Simulation summary

* orthorhombic Sr5CaRu3H18 in Imm2: r2SCAN energy to give off H2 2.08 eV per molecule, mass that the first step gives off as H2 1.89 %